Simulation summary

Task: estimate the r2SCAN result for Sn3NbGa2N2 in P3m1.
Answer: lowest Γ-point phonon frequency excluding acoustic modes (imaginary reported as negative) -55.35 1/cm

Task: estimate the PET-OMat-S (machine-learned potential) result for monoclinic RbCuAg2Se2 in C2/m, no. 12.
Answer: lowest Γ-point phonon frequency excluding acoustic modes (imaginary reported as negative) 40.83 1/cm

Q: What does r2SCAN give for monoclinic Sr2Pt(OH)8 in P2_1/c, no. 14?
A: The calculated minimum vertical band gap in the presence of SOC is 3.07 eV.

Task: estimate the HSE06 result for tetragonal Zn5In2Te8 in I-4m2, no. 119.
Answer: calculated smallest direct gap 1.49 eV, calculated E_g^SOC 1.23 eV, volumetric mass density 5.55 g/cm^3 and energy above the convex hull of competing phases 11 meV per atom